r2SCAN+rVV10 predicts that an Au(110)/AlInAs$_2$(100) [zincblende (110)] stack has a smallest cross-interface atomic separation of 2.46 Å and an interface dipole (ID) of 0.413 eV.

r2SCAN+rVV10 predicts that P6/mmm LaCu2(10-11) on Fm-3m KF(100) has a smallest cross-interface atomic separation of 2.60 Å and an interface dipole (ID) of 2.91 eV.

r2SCAN+rVV10 predicts that a ScAl$_3$(111)/ZnO(11-20) stack has a smallest cross-interface atomic separation of 1.84 Å and an interface dipole (ID) of -0.180 eV.

r2SCAN+rVV10 gives a PdTe(10-10)/CuBS$_2$(110) stack a smallest cross-interface atomic separation of 2.63 Å and an interface dipole (ID) of 0.17 eV.

r2SCAN+rVV10 gives a Rh(110)/BAsO$_4$(100) stack a smallest cross-interface atomic separation of 2.01 Å and an interface dipole (ID) of -2.37 eV.

r2SCAN+rVV10 predicts that an AlGaAs$_2$(001) [zincblende (100)]/ZnSiAs$_2$(100) stack, coincidence cell 4 has a min. cross-interface atomic distance of 2.39 Å and an interfacial dipole step Δ$_{dip}$ of 0.20 eV.

r2SCAN+rVV10 predicts that a WN(10-10)/CaB$_2$O$_4$(001) stack has a smallest cross-interface atomic separation of 1.62 Å and an interface dipole (ID) of 1.26 eV.

r2SCAN+rVV10 predicts that a TiN(100)/RuAs$_2$(010) stack, coincidence cell 3 has a smallest cross-interface atomic separation of 2.63 Å and an interface dipole (ID) of -2.02 eV.

r2SCAN+rVV10 gives Fm-3m Ni(111) on P-4m2 CdZnTe2(100) [zincblende (110)] a smallest cross-interface atomic separation of 2.38 Å and an interface dipole (ID) of 0.611 eV.

r2SCAN+rVV10 predicts that P4/mmm TiAl(101) on C2/c Nb2O5(100) has a smallest cross-interface atomic separation of 1.79 Å and an interface dipole (ID) of -0.505 eV.

r2SCAN+rVV10 gives a Nb$_4$AlC$_3$(0001)/AlF$_3$(0001) stack a smallest cross-interface atomic separation of 1.79 Å and an interface dipole (ID) of -2.00 eV.

r2SCAN+rVV10 gives an In(101)/SrHfO$_3$(001) stack a smallest cross-interface atomic separation of 2.24 Å and an interface dipole (ID) of 0.768 eV.

r2SCAN+rVV10 gives P6222 TaGe2(0001) on P-3c1 Mg4Ta2O9(0001) a smallest cross-interface atomic separation of 2.16 Å and an interface dipole (ID) of 2.16 eV.

r2SCAN+rVV10 gives a VN(100)/SrO(100) stack a smallest cross-interface atomic separation of 1.81 Å and an interface dipole (ID) of 1.77 eV.

r2SCAN+rVV10 predicts that a Sr$_2$Ru$_3$O$_{10}$(100)/AlWO$_4$(20-1) stack has a smallest cross-interface atomic separation of 2.55 Å and an interface dipole (ID) of -1.54 eV.

r2SCAN+rVV10 gives P2/c MgWO4(010) on P3221 SiO2(10-11), fit 2 a smallest cross-interface atomic separation of 1.68 Å.

r2SCAN+rVV10 gives I4/m Nb5Se4(110) on R-3m BaSiF6(10-10) a smallest cross-interface atomic separation of 2.35 Å and an interface dipole (ID) of 0.46 eV.

r2SCAN+rVV10 gives P63/mmc C(0001) on R-3 ZnPtF6(12-32) a smallest cross-interface atomic separation of 2.75 Å and an interface dipole (ID) of -2.45 eV.

r2SCAN+rVV10 gives P4/mmm TaRu(101) on R3c LiNbO3(11-20) a smallest cross-interface atomic separation of 1.89 Å.

r2SCAN+rVV10 gives a MnPt(110)/Y$_2$S$_3$(10-1) stack a smallest cross-interface atomic separation of 2.34 Å and an interface dipole (ID) of 0.55 eV.

r2SCAN+rVV10 gives a TaC(100)/TaP(001) stack a smallest cross-interface atomic separation of 2.27 Å and a ΔΦ (TaC relative to TaP) of -0.907 eV.

r2SCAN+rVV10 predicts that a NiSi$_2$(110)/SrBi$_2$Ta$_2$O$_9$(100) stack has a smallest cross-interface atomic separation of 1.65 Å.

r2SCAN+rVV10 gives a SiC$_2$N$_4$(100)/TeO$_2$(101) stack a smallest cross-interface atomic separation of 1.63 Å.

r2SCAN+rVV10 predicts that an Ag$_3$Sn(001)/GeSe(100) stack has a smallest cross-interface atomic separation of 2.74 Å and an interface dipole (ID) of 0.15 eV.